With PBEsol, we obtain for tetragonal Pb2PdLaSi (space group I4mm) a cell volume (Z = 2) of 240.1 Å³.
With r²SCAN+rVV10, we obtain for GeBr5Cl (space group P1) a cell volume V (7 atoms) of 233.7 Å³.
Calculations on half-Heusler SnAuLu with LDA yield a cell volume of 273.7 Å³ and a number of formula units Z of 4.
With MS1, we obtain for inverse perovskite SnCa3O a unit cell volume of 114.9 Å³, a number of atoms in the cell of 5 and a volume per atom of 22.98 Å³.
Calculations on monoclinic SrP3 (space group C2/m) with r2SCAN yield a cell volume V (32 atoms) of 717.8 Å³.
With HSE06, we obtain for α-FeSO4 (space group Cmcm) a unit-cell volume (Z = 4) of 283.0 Å³ and a volume per atom of 11.79 Å³.
Calculations on VCu2 (space group Immm) with PET-OMat-S (machine-learned potential) yield a volume of the conventional unit cell (6 atoms) of 73.43 Å³.
With r²SCAN+D3(BJ), we obtain for monoclinic NbTaPdS4Se2 (space group Cm) a unit cell volume of 363.0 Å³, a number of atoms in the cell of 18 and a volume per atom of 20.17 Å³.
Calculations on Ba6Mg12Bi11Sb (space group P31m) with r2SCAN yield a unit cell volume (Z = 1) of 1025 Å³ and a volume per atom of 34.18 Å³.
Calculations on hexagonal Ga3PdNi2Mg3 (space group P-6) with PET-OMat-S (machine-learned potential) yield a unit cell volume of 140.1 Å³ and a number of formula units Z of 1.
Calculations on tetragonal CrNb5 (space group P4/mmm) with r²SCAN+rVV10 yield a cell volume V (Z = 1) of 100.7 Å³.
With PET-OMAD-S+D3(BJ) (machine-learned potential), we obtain for coccinite (HgI2) a unit cell volume of 218.8 Å³ and a number of formula units Z of 2.
Calculations on monoclinic Al(NO3)3·6H2O (space group C2/c) with HSE06 yield a volume of the conventional unit cell (Z = 4) of 1229 Å³.
With PBE, we obtain for monoclinic NiCuS4 (space group P21/c) a unit-cell volume of 187.8 Å³ and a number of formula units Z of 2.
Calculations on cubic GaFe2Mg3 (space group Fd-3m) with PBE yield a cell volume V (96 atoms) of 1643 Å³.
With SCAN+rVV10, we obtain for tetragonal Ag5Hf (space group P4/mmm) a unit cell volume (6 atoms) of 104.6 Å³.